With r²SCAN, we obtain for Li4SO (P4/mmm, tetragonal) a cell volume of 69.10 Å³, a number of atoms in the cell of 6 and a volume per atom of 11.52 Å³. Calculations on Sc4OsCl4 (C2/c, monoclinic) with r²SCAN yield a cell volume (Z = 4) of 789.8 Å³. Calculations on Pd6AuZn2 (Fmmm, orthorhombic) with r²SCAN yield a cell volume of 534.6 Å³ and a number of atoms in the cell of 36. Calculations on CrVO4-type InVO4 with r²SCAN yield a cell volume (24 atoms) of 325.4 Å³. With LDA, we obtain for Ba2SO5 (C2, monoclinic) a cell volume of 274.3 Å³ and a number of atoms in the cell of 16. Calculations on Mg4Bi2O (I4/mmm, tetragonal) with HSE06 yield a cell volume of 283.4 Å³ and a number of atoms in the cell of 14. With PBEsol, we obtain for Pd7Sb (Fm-3m, cubic) a cell volume of 485.0 Å³ and a number of formula units Z of 4. With r²SCAN, we obtain for Mg4RhGe (C2/c) a cell volume (24 atoms) of 493.7 Å³. Calculations on B7P2N3Sb2 (R3m, rhombohedral) with PET-MAD-S 1.6 (machine-learned potential) yield a cell volume (hexagonal axes) of 459.9 Å³, a number of atoms in the cell of 42 and a volume per atom of 10.95 Å³. With r²SCAN+rVV10, we obtain for CdSb2 (P4_32_12, tetragonal) a cell volume (24 atoms) of 847.4 Å³. Calculations on antiperovskite Li3OBr (Pm-3m, cubic) with r²SCAN yield a cell volume of 61.80 Å³ and a number of formula units Z of 1. With r²SCAN+rVV10, we obtain for MgSnAs8 (C2221) a cell volume of 948.0 Å³ and a number of atoms in the cell of 40.